Simulation summary

[r²SCAN] Ca3Mg3Ga8 (space group Immm): average interband ε₂ between 800 and 2500 nm = 28
[r²SCAN] Pt5 Rh1 Zr2 (space group No. 55): average interband ε₂ between 800 and 2500 nm = 19
[r²SCAN] Au2 Ga1 (space group No. 36): average interband ε₂ between 800 and 2500 nm = 74
[r²SCAN] Y3Cu4As4O2 (space group I4/mmm): average interband ε₂ between 800 and 2500 nm = 15
[r²SCAN] MgCoSi2 (space group Cmcm): average interband ε₂ between 800 and 2500 nm = 12
[r²SCAN] Au6In (space group P4/mmm): average interband ε₂ between 800 and 2500 nm = 50
[r²SCAN] Pt1 Sn1 (space group No. 62): average interband ε₂ between 800 and 2500 nm = 29
[r²SCAN+rVV10] As1 S3 Te3 Y8 (space group No. 166): average interband ε₂ between 800 and 2500 nm = 24
[r²SCAN] Au4 Ca3 Sb2 (space group No. 12): average interband ε₂ between 800 and 2500 nm = 12
[r²SCAN+rVV10] Bi1 Sb2 Sc6 Te3 (space group No. 12): average interband ε₂ between 800 and 2500 nm = 6.0
[r²SCAN] Hf5TiIn2 (space group I4/mmm): average interband ε₂ between 800 and 2500 nm = 29
[r²SCAN] Al1 Au6 Ge1 (space group No. 139): average interband ε₂ between 800 and 2500 nm = 37
[r²SCAN] Ge6 Nb1 Zr2 (space group No. 21): average interband ε₂ between 800 and 2500 nm = 32
[r²SCAN] Ir3 Lu2 Si5 (space group No. 72): average interband ε₂ between 800 and 2500 nm = 32
[r²SCAN] Pd3 Pt2 V1 (space group No. 65): average interband ε₂ between 800 and 2500 nm = 63
[r²SCAN] Ni1 Pt4 Rh5 (space group No. 123): average interband ε₂ between 800 and 2500 nm = 80
[r²SCAN] Ga2 Ir1 (space group No. 63): average interband ε₂ between 800 and 2500 nm = 12
[r²SCAN] Ca2AuGeSi2 (space group Fmmm): average interband ε₂ between 800 and 2500 nm = 15
[r²SCAN] Rh3Si4 (space group Pnma): average interband ε₂ between 800 and 2500 nm = 8.2
[r²SCAN] Pb1 Pd2 Pr2 (space group No. 127): average interband ε₂ between 800 and 2500 nm = 34
[r²SCAN] Mn1 Nb2 Si3 (space group No. 194): average interband ε₂ between 800 and 2500 nm = 38
[r²SCAN] P1 Ti2 (space group No. 62): average interband ε₂ between 800 and 2500 nm = 36
[r²SCAN] In4 Rh2 Ti5 (space group No. 55): average interband ε₂ between 800 and 2500 nm = 44
[r²SCAN] Rh3 Y2 Zn1 (space group No. 194): average interband ε₂ between 800 and 2500 nm = 42